T′-phase lanthanum copper oxide, La 3d XPS peak, reference: fcc lanthanum, in space group 225 by r2SCAN -> initial state part of the shift -3.66 eV, screening part of the shift 3.88 eV
NiMnF6 in R-3, Mn 2p XPS peak, reference: ferromagnetic MnP, in space group 62 by r2SCAN -> initial state part of the shift 1.25 eV
MgV2O4 in I41/a, V 2p XPS peak, reference: vanadium, in space group 229 by r2SCAN -> initial state part of the shift 0.40 eV
Gd3MoO7 in P212121, O 1s XPS peak, reference: IrO2, in space group 136 by r2SCAN -> initial state part of the shift -1.36 eV